Crystal, Symmetry, Theory, Result
TiYN2, R-3m, r2SCAN, conventional cell volume (hexagonal axes) 140.6 Å³; number of formula units Z 3
ZnAuLaAsP, P3m1, PBE, conventional cell volume 110.2 Å³; number of atoms in the cell 5
Pb2RbBr5, I4/mcm, r2SCAN+rVV10, conventional cell volume 1015 Å³; number of atoms in the cell 32; volume per atom 31.73 Å³
W2CuK3O8, P-1, r2SCAN, conventional cell volume 241.5 Å³; number of formula units Z 1
HgCu2SiSe4, I-42m, WC, conventional cell volume (Z = 2) 356.3 Å³; volume per atom 22.27 Å³
CuBaGe3, I4mm, PET-OMat-S (machine-learned potential), conventional cell volume 218.4 Å³; number of formula units Z 2; volume per atom 21.84 Å³
CuPt2Co, Pmmm, PBEsol, conventional cell volume 52.49 Å³; number of atoms in the cell 4
MoIr4Cr3O20, P1, r2SCAN, conventional cell volume (28 atoms) 290.9 Å³